DFT results

Q: What does PBEsol give for ordered Hf$_{0.5}$Ti$_{0.5}$O$_2$ [C2/m]?
A: The shortest distance from Ti to its first shell of neighbours is 1.876 Å and the longest distance from Ti to its first shell of neighbours is 2.153 Å.